First-principles data

At the r2SCAN+rVV10 level, C$_8$H$_{13}$CdCl$_2$N$_5$O$_4$ (space group P$\bar{1}$, no. 2) shows an energy above the convex hull of 163 meV/atom, a cohesive energy of the solid of 4.47 eV/atom and a mass density of 2.15 g cm⁻³. According to SCAN, CsAg2Cl3 (space group Immm) (on the lattice of RbAg2Cl3) has a computed energy gap of 1.96 eV.